Task: estimate the a learned potential, harmonic, on a structure that the potential relaxed and DFT didn't result for LuBiF6 (P-6).
Answer: upper-to-lower edge frequency ratio of the lowest phonon band gap (machine-learning potential, 1 if no gap) 1, vibrational zero-point energy calculated with a machine learning force field 46.9 meV/atom and MLIP vibrational entropy S_vib at 298 K 202.4 J/(mol K)

Task: estimate the PET-OMat, harmonic (on a structure that the potential relaxed and DFT didn't) result for GdYH3 (Fd-3m).
Answer: upper-to-lower edge frequency ratio of the lowest phonon band gap (machine-learning potential, 1 if no gap) 1.08, vibrational zero-point energy calculated with a machine learning force field 122.6 meV/atom, MLIP vibrational entropy S_vib at 298 K 84.0 J/(mol K) and harmonic heat capacity at 298 K by a learned potential 62.0 J/(mol K)

Q: What does a learned potential, harmonic, on a structure that the potential relaxed and DFT didn't give for ZrTa2H6 (I4/mmm) (element: H)?
A: The upper-to-lower edge frequency ratio of the lowest phonon band gap (machine-learning potential, 1 if no gap) is 4.78, the vibrational zero-point energy calculated with a machine learning force field is 167.8 meV/atom, the MLIP vibrational entropy S_vib at 298 K is 113.4 J/(mol K), the H-projected average phonon frequency ⟨ω⟩ (ML potential) is 1281 1/cm and the 1D u_rms (H, 298 K, ML potential) is 0.127 angstrom.

Q: What does PET-OMat, harmonic (on a structure that the potential relaxed and DFT didn't) give for Mg2MnWO6 (R3)?
A: The upper-to-lower edge frequency ratio of the lowest phonon band gap (machine-learning potential, 1 if no gap) is 1.07, the vibrational zero-point energy calculated with a machine learning force field is 66.4 meV/atom, the MLIP vibrational entropy S_vib at 298 K is 186 J/(mol K) and the harmonic heat capacity at 298 K by a learned potential is 192 J/(mol K).

Task: estimate the a learned potential, harmonic, on a structure that the potential relaxed and DFT didn't result for Sr2AgO2I2 (I4/mmm) (element: O).
Answer: upper-to-lower edge frequency ratio of the lowest phonon band gap (machine-learning potential, 1 if no gap) 1, vibrational zero-point energy calculated with a machine learning force field 31.4 meV/atom, MLIP vibrational entropy S_vib at 298 K 259.0 J/(mol K), O-projected average phonon frequency ⟨ω⟩ (ML potential) 315 1/cm and 1D u_rms (O, 298 K, ML potential) 0.113 angstrom

Q: What does a learned potential, harmonic, on a structure that the potential relaxed and DFT didn't give for TlCaF3 (R-3)?
A: The upper-to-lower edge frequency ratio of the lowest phonon band gap (machine-learning potential, 1 if no gap) is 1.03, the vibrational zero-point energy calculated with a machine learning force field is 35.5 meV/atom and the MLIP vibrational entropy S_vib at 298 K is 178.0 J/(mol K).

Q: What does a learned potential, harmonic, on a structure that the potential relaxed and DFT didn't give for CaSiO3 (Cmcm)?
A: The upper-to-lower edge frequency ratio of the lowest phonon band gap (machine-learning potential, 1 if no gap) is 1.02, the vibrational zero-point energy calculated with a machine learning force field is 85.3 meV/atom and the MLIP vibrational entropy S_vib at 298 K is 85.5 J/(mol K).
Experiment gives CaSiO3 (wollastonite, P-1) a standard entropy of 81.92 J/(mol K) (298 K).

Task: estimate the a learned potential, harmonic, on a structure that the potential relaxed and DFT didn't result for MgZrGe (Pnma) (element: Ge).
Answer: upper-to-lower edge frequency ratio of the lowest phonon band gap (machine-learning potential, 1 if no gap) 1.13, vibrational zero-point energy calculated with a machine learning force field 36.3 meV/atom, MLIP vibrational entropy S_vib at 298 K 88.2 J/(mol K), Ge-projected average phonon frequency ⟨ω⟩ (ML potential) 169 1/cm and 1D u_rms (Ge, 298 K, ML potential) 0.075 angstrom

Task: estimate the a learned potential, harmonic, on a structure that the potential relaxed and DFT didn't result for Lu2MgSe4 (Imma) (element: Mg).
Answer: upper-to-lower edge frequency ratio of the lowest phonon band gap (machine-learning potential, 1 if no gap) 1, vibrational zero-point energy calculated with a machine learning force field 25.8 meV/atom, MLIP vibrational entropy S_vib at 298 K 264.6 J/(mol K), Mg-projected average phonon frequency ⟨ω⟩ (ML potential) 184 1/cm and 1D u_rms (Mg, 298 K, ML potential) 0.117 angstrom

Task: estimate the a learned potential, harmonic, on a structure that the potential relaxed and DFT didn't result for Sr2Si (Fm-3m) (element: Sr).
Answer: upper-to-lower edge frequency ratio of the lowest phonon band gap (machine-learning potential, 1 if no gap) 1.15, vibrational zero-point energy calculated with a machine learning force field 23.9 meV/atom, MLIP vibrational entropy S_vib at 298 K 120.3 J/(mol K), Sr-projected average phonon frequency ⟨ω⟩ (ML potential) 97 1/cm and 1D u_rms (Sr, 298 K, ML potential) 0.119 angstrom

Q: What does PET-MAD, harmonic (on a structure that the potential relaxed and DFT didn't) give for ZrOsH2 (P4/mmm) (element: H)?
A: The upper-to-lower edge frequency ratio of the lowest phonon band gap (machine-learning potential, 1 if no gap) is 2.03, the vibrational zero-point energy calculated with a machine learning force field is 85.2 meV/atom, the MLIP vibrational entropy S_vib at 298 K is 91.2 J/(mol K), the harmonic heat capacity at 298 K by a learned potential is 66.8 J/(mol K), the H-projected average phonon frequency ⟨ω⟩ (ML potential) is 799 1/cm and the 1D u_rms (H, 298 K, ML potential) is 0.171 angstrom.

Q: What does a learned potential, harmonic, on a structure that the potential relaxed and DFT didn't give for LiTl2CuS2 (P-4m2) (element: Cu)?
A: The upper-to-lower edge frequency ratio of the lowest phonon band gap (machine-learning potential, 1 if no gap) is 1.21, the vibrational zero-point energy calculated with a machine learning force field is 29.9 meV/atom, the MLIP vibrational entropy S_vib at 298 K is 247.8 J/(mol K), the Cu-projected average phonon frequency ⟨ω⟩ (ML potential) is 101 1/cm and the 1D u_rms (Cu, 298 K, ML potential) is 0.158 angstrom.

Q: What does PET-OMat, harmonic (on a structure that the potential relaxed and DFT didn't) give for TiCrH3 (P4/nmm) (element: H)?
A: The upper-to-lower edge frequency ratio of the lowest phonon band gap (machine-learning potential, 1 if no gap) is 3.37, the vibrational zero-point energy calculated with a machine learning force field is 155.5 meV/atom, the MLIP vibrational entropy S_vib at 298 K is 54.5 J/(mol K), the harmonic heat capacity at 298 K by a learned potential is 52.0 J/(mol K), the H-projected average phonon frequency ⟨ω⟩ (ML potential) is 1243 1/cm and the 1D u_rms (H, 298 K, ML potential) is 0.129 angstrom.

Q: What does PET-MAD, harmonic (on a structure that the potential relaxed and DFT didn't) give for VCrB4 (R-3m)?
A: The upper-to-lower edge frequency ratio of the lowest phonon band gap (machine-learning potential, 1 if no gap) is 1, the vibrational zero-point energy calculated with a machine learning force field is 96.9 meV/atom, the MLIP vibrational entropy S_vib at 298 K is 65.4 J/(mol K) and the harmonic heat capacity at 298 K by a learned potential is 91.8 J/(mol K).

Task: estimate the a learned potential, harmonic, on a structure that the potential relaxed and DFT didn't result for HgTe2O5 (P2_1).
Answer: upper-to-lower edge frequency ratio of the lowest phonon band gap (machine-learning potential, 1 if no gap) 1.14, vibrational zero-point energy calculated with a machine learning force field 57.3 meV/atom and MLIP vibrational entropy S_vib at 298 K 221.6 J/(mol K)

Q: What does a learned potential, harmonic, on a structure that the potential relaxed and DFT didn't give for Cs3Li2AuI6 (Cmc2_1)?
A: The upper-to-lower edge frequency ratio of the lowest phonon band gap (machine-learning potential, 1 if no gap) is 1.72, the vibrational zero-point energy calculated with a machine learning force field is 18.2 meV/atom and the MLIP vibrational entropy S_vib at 298 K is 648 J/(mol K).